| Compound | Space group | Method | Result |
|---|---|---|---|
| TiAuIn₂ | P4/mmm, no. 123 | DFT-PBEsol | unit cell volume (Z = 1) 74.84 Å³ |
| Ba₄Sr₄Cu₅Co₃O₂₄ | P1, no. 1 | r2SCAN+U | unit cell volume (40 atoms) 473.2 Å³; volume per atom 11.83 Å³ |